First-principles data

| Crystal | Symmetry | Functional | Result |
|---|---|---|---|
| LaCuAl6 | P4/mmm | r2SCAN meta-GGA | dNN(Al–Al) 2.51 Å; shortest Cu–Al bond length 2.55 Å; shortest La–Al bond length 3.31 Å |
| HfAuB | Cmcm | r2SCAN meta-GGA | dNN(B–B) 1.81 Å; shortest Hf–B bond length 2.48 Å; shortest Au–B bond length 2.49 Å |
| InPd2Pt8 | C2/m | r2SCAN meta-GGA | shortest Pd–Pt bond length 2.74 Å; dNN(Pt–Pt) 2.75 Å; shortest Pt–In bond length 2.78 Å |
| Ag2Br2CdI2 | Pmn2_1 | r2SCAN+rVV10 | shortest Cd–Br bond length 2.63 Å; shortest Ag–Br bond length 2.68 Å; shortest Cd–I bond length 2.79 Å; shortest Ag–I bond length 2.80 Å |
| As2GaK2Rb | Ibam | r2SCAN+rVV10 | shortest Ga–As bond length 2.55 Å; shortest K–As bond length 3.22 Å; dNN(Rb–Rb) 3.39 Å |
| C3Mn2V4Zn3 | C2/c | r2SCAN meta-GGA | shortest V–C bond length 1.98 Å; shortest Mn–C bond length 2.02 Å; shortest Mn–Zn bond length 2.67 Å |
| Mg6Sn2Ge | P-3m1 | r2SCAN meta-GGA | shortest Mg–Ge bond length 2.75 Å; shortest Mg–Sn bond length 2.88 Å |
| Y4Bi2AsTe | P2/m | r2SCAN+rVV10 | shortest Y–As bond length 2.95 Å; shortest Y–Bi bond length 3.05 Å; shortest Y–Te bond length 3.08 Å |